First-principles data

ZnHfN2 (I41/amd), electrons
functional: r²SCAN+SOC
highest power factor over relaxation time (300 K): 5.9 ×10¹⁰ W/(m K² s)
highest power factor over relaxation time (600 K): 16 ×10¹⁰ W/(m K² s)
highest power factor over relaxation time (900 K): 29 ×10¹⁰ W/(m K² s)